PET-OMat-S (machine-learned potential) predicts that L10 FeNi [P4/mmm, #123] has a volume of the unit cell of 22.39 Å³ and a number of atoms in the cell of 2.
MACE-MPA-0 (machine-learned potential) gives VCrIr3Co3 [P-6m2] a volume of the unit cell (Z = 1) of 100.9 Å³.
r²SCAN predicts that Li2CaBr4 [C2/m] has a volume of the unit cell (14 atoms) of 402.4 Å³.
PET-OMat-S+D3(BJ) (machine-learned potential) predicts that monoclinic benzene (C₆H₆) has a volume of the unit cell of 222.1 Å³, a number of atoms in the cell of 24 and a volume per atom of 9.254 Å³.
GAM gives B6P3BiSb2 [P3m1] a volume of the unit cell of 181.0 Å³ and a number of atoms in the cell of 12.
r²SCAN predicts that ZnSnO2 [Pnnm] has a volume of the unit cell of 851.0 Å³ and a number of formula units Z of 12.
vdW-DF-cx predicts that H4FeO2Cl2 [C2/m] has a volume of the unit cell (Z = 2) of 206.1 Å³.
rVV10 gives trigonal Zr₃TiSSe₇ [P3m1, #156] a volume of the unit cell of 297.4 Å³ and a number of formula units Z of 1.